DFT results

formula	space group	case	method	remark	result
Ca2Sb2S5	P21/c	(001) surface, ending in Sb over S, Sb and S, from the bulk band edges	DFT-HSE06	-	surface electron affinity (EA) 3.42 eV
ZrSe2I2	C2/m	sheet, 4 layers	HSE06+D3	-	energy of cleavage 0.16 J m-2
Dy5CoSb2	Pnma	-	r²SCAN+rVV10	-	net magnetisation without the 4f contribution 0.00 μB per formula unit
Ba3BiO3Cl3	No. 62	-	r²SCAN+rVV10	-	average self-force constant of Ba 96 N/m; average self-force constant of Bi 317 N/m; average self-force constant of O 144 N/m; average self-force constant of Cl 41 N/m
Sc4Ni2InSi4	No. 12	-	PBEsol with the coupling to phonons	-	γ 10.48 mJ/(mol K²)
Mn4AuS8	No. 216	-	DFT-r2SCAN	metallic, and in good metals electrons carry most of the heat	Pugh's ratio B/G 2.58; longitudinal sound velocity 4.69 km/s; shear sound velocity 2.37 km/s; average sound velocity 2.66 km/s; Debye temperature θD 297 K; lower limit of lattice thermal conductivity 0.74 W/(m·K)
Na9Co2O7	No. 29	-	r²SCAN+U	-	m*_DOS (electrons) 15 m0; effective density of states in the conduction band at 300 K 1.4e+21 cm⁻³; gap to the next-higher conduction band in the same spin channel 0.00 eV; mh* 49 m0; effective hole mass for density of states calculations 17 m0; 300 K effective density of valence-band states NV 1.7e+21 cm⁻³
Fe5Al4Ge	No. 123	-	MACE-MPA-0 (machine-learned potential)	-	elastic stiffness constant C44 133.3 GPa; isotropic Poisson ratio (VRH) 0.239; polycrystalline longitudinal sound velocity 6.479 km/s; S-wave velocity of the polycrystalline material 3.795 km/s; elastic Debye temperature θD 552.4 K
tantalum pentoxide	No. 8	electron carriers	r²SCAN + spin-orbit coupling	-	S (300 K, doping 1e+18 cm⁻³) -651 μV/K; S (300 K, doping 1e+19 cm⁻³) -453 μV/K; S (300 K, doping 1e+20 cm⁻³) -264 μV/K; S (300 K, doping 1e+21 cm⁻³) -107 μV/K
CsAg2CuS2	No. 12	-	r²SCAN+rVV10	-	valence-band separation Ev1 − Ev2 0.06 eV
BaYAgTe2S	Cmcm	-	r²SCAN+rVV10	-	Ag phonon band center 85 cm-1; Ba phonon band center 82 cm-1; Y phonon band center 125 cm-1; Te phonon band center 102 cm-1; S phonon band center 209 cm-1
Cd2HgSSe2	No. 156	-	DFT-r2SCAN	without LO-TO splitting	highest-frequency Γ mode without LO–TO splitting 254 cm-1
La12MgNi5	No. 71	-	DFT-r2SCAN	-	maximum ρλ over the transport axes 35.8 ×10⁻¹⁶ Ω m²
2H-vanadium diselenide	-	-	DFT-PBEsol	-	spin polarisation of the electronic states near the Fermi level -33.11 %; max. atomic spin moment ms 1.121 Bohr magnetons
ordered Ga0.6Al0.4Sb	No. 119	-	DFT-PBEsol	-	lowest optical-branch frequency at the BZ center (negative for an imaginary mode) 43.55 cm-1; κL perpendicular to c at 300 K 31.37 W/(m·K); mean phonon thermal conductivity κph at 300 K, excluding phonon-isotope scattering 28.91 W/(m·K)
TiV4MoSi2	No. 115	-	DFT-r2SCAN	the magnetic order is undecided	magnetic moment 0.18 Bohr magnetons per atom
MoO2	I41/a	-	DFT-r2SCAN	-	bulk modulus B0 285 GPa
NaScPuBr6	No. 163	-	r²SCAN+U	-	EFG tensor eigenvalue Vzz for Na -0.054 ×10²¹ V/m²; electric field gradient asymmetry η at the sodium nucleus 0.98; absolute value of the nuclear quadrupole coupling constant of sodium 0.136 MHz; highest NQR transition frequency for Na 0.078 MHz; EFG tensor eigenvalue Vzz for Sc 1.53 ×10²¹ V/m²; electric field gradient asymmetry η at the scandium nucleus 0.50
3R-TaSe2	R3m	+3% shear strain between [1-100] and [11-20]	rVV10	-	lowest optical-branch frequency at the BZ center (negative for an imaginary mode) 128.4 cm-1
fcc Au(111)/orthorhombic KAs(010) interface, lattice match 2	-	-	r²SCAN+rVV10 with HSE06 band edges	this method failed a lab check: a barrier's change between two metals on one substrate	Ec − EF at the interface 1.13 eV; EF − Ev at the interface 0.215 eV
AgSeF6	No. 149	-	DFT-r2SCAN	-	stiffness coefficient c11 37.0 GPa; stiffness coefficient c12 21.8 GPa; stiffness coefficient c13 30.8 GPa; stiffness coefficient c33 56.4 GPa; stiffness coefficient c44 11.8 GPa; stiffness coefficient c15 6.2 GPa
SrPbCuO3	No. 15	-	vdW-DF-cx	doubtful: it includes the strain energy of another functional's geometry	heat of formation -1.76 eV per atom
ZrTi2Nb2N5	No. 107	(110) surface plane, film thickness 6.5 Å	DFT-HSE06	-	computed bandgap energy 0.00 eV
Ag2ZnSiTe4	No. 82	hole transport	HSE06 + spin-orbit coupling	-	maximum power factor per unit relaxation time (PF/τ) at 300 K 5.8 ×10¹⁰ W/(m K² s); maximum power factor per unit relaxation time (PF/τ) at 600 K 20 ×10¹⁰ W/(m K² s); maximum power factor per unit relaxation time (PF/τ) at 900 K 35 ×10¹⁰ W/(m K² s)